Calculated properties

When LaAsP4 (#2) is calculated with r²SCAN, the density is 4.21 g/cm³, the energy above competing phases is 7 meV/atom and the cohesive energy is 4.06 eV/atom.

We ran r²SCAN on Ra3Bi2O7 (#139) and found that its density is 9.08 g/cm³, its energy above competing phases is -1 meV/atom, its cohesive energy is 4.46 eV/atom and its states at Fermi level is 0.16 per eV per atom.

When ScRu2In (#225) is calculated with r²SCAN, the density is 9.16 g/cm³, the energy above competing phases is 76 meV/atom, the cohesive energy is 5.06 eV/atom and the states at Fermi level is 1.20 per eV per atom.

When Mg2ZnP2 (#164) is calculated with r²SCAN, the density is 3.20 g/cm³, the energy above competing phases is 17 meV/atom and the cohesive energy is 2.97 eV/atom.

When CdAsP (#24) is calculated with r²SCAN, the density is 5.06 g/cm³, the energy above competing phases is 30 meV/atom and the cohesive energy is 2.59 eV/atom.

We ran PBE on Li5Sn (#63) and found that its density is 2.38 g/cm³, its cohesive energy is 2.17 eV/atom and its states at Fermi level is 0.36 per eV per atom.

When CsRbCl2F2 (#107) is calculated with r²SCAN, the density is 3.37 g/cm³, the energy above competing phases is 8 meV/atom and the cohesive energy is 2.96 eV/atom.

We ran r2SCAN+U on SrFe2O4 (Ima2) and found that its density is 4.37 g/cm³.

We ran r²SCAN on AgCdF4 (#14) and found that its density is 5.45 g/cm³, its energy above competing phases is 48 meV/atom and its cohesive energy is 3.11 eV/atom.

When Ho3Hg (#62) is calculated with r²SCAN, the density is 9.99 g/cm³ and the states at Fermi level is 0.50 per eV per atom.

When FePO4·H2O (C2/c) is calculated with r2SCAN+U, the density is 3.19 g/cm³ and the energy above competing phases is -23 meV/atom.

We ran r²SCAN on CaAc2HfS6 (#14) and found that its density is 5.66 g/cm³, its energy above competing phases is -8 meV/atom and its cohesive energy is 5.65 eV/atom.

When Sr2FeO3Cl (#129) is calculated with r²SCAN, the density is 4.73 g/cm³, the energy above competing phases is -24 meV/atom and the cohesive energy is 5.21 eV/atom.

We ran PBE on KMnBr2Cl2 (#146) and found that its density is 2.54 g/cm³, its energy above competing phases is 16 meV/atom and its cohesive energy is 2.93 eV/atom.

We ran r²SCAN on WPdP8 (P-31c) and found that its density is 5.80 g/cm³, its energy above competing phases is 33 meV/atom, its cohesive energy is 4.18 eV/atom and its states at Fermi level is 0.10 per eV per atom.

When Ni2P2O7 (#162) is calculated with r2SCAN+rVV10, the density is 3.81 g/cm³ and the cohesive energy is 5.35 eV/atom. Experimentally, Ni2P2O7 (β, C2/m) has a density of 4.1698 g/cm³ (single crystal, 853 K, X-ray density, high-temperature Weissenberg X-ray).

We ran PBEsol on LiMg2Cd2P3 (#11) and found that its density is 3.63 g/cm³.

We ran PBE on AgInS2 (R32) and found that its density is 3.80 g/cm³, its energy above competing phases is 89 meV/atom and its cohesive energy is 3.09 eV/atom. As measured, AgInS2 (chalcopyrite, I-42d) has a density of 5 g/cm³ (X-ray).

When LiLuO2 (#166) is calculated with r²SCAN, the density is 7.65 g/cm³, the energy above competing phases is 76 meV/atom and the cohesive energy is 5.97 eV/atom.

When BeMoN2 (#160) is calculated with r²SCAN, the density is 6.28 g/cm³, the energy above competing phases is -76 meV/atom and the cohesive energy is 5.66 eV/atom.

We ran PBE on LiBe(BH4)H2 (Cc) and found that its density is 0.64 g/cm³, its energy above competing phases is 55 meV/atom and its cohesive energy is 2.99 eV/atom.

We ran r²SCAN on TiCu2Zn (Fm-3m) and found that its density is 7.64 g/cm³, its energy above competing phases is -25 meV/atom, its cohesive energy is 3.68 eV/atom and its states at Fermi level is 0.39 per eV per atom.

When AcAgSb2 (P4/nmm) is calculated with r2SCAN+rVV10, the density is 8.48 g/cm³, the energy above competing phases is -77 meV/atom, the cohesive energy is 3.98 eV/atom and the states at Fermi level is 0.16 per eV per atom.

We ran r²SCAN on KFeCoAs2 (#11) and found that its density is 5.02 g/cm³, its energy above competing phases is 20 meV/atom, its cohesive energy is 3.56 eV/atom and its states at Fermi level is 0.27 per eV per atom.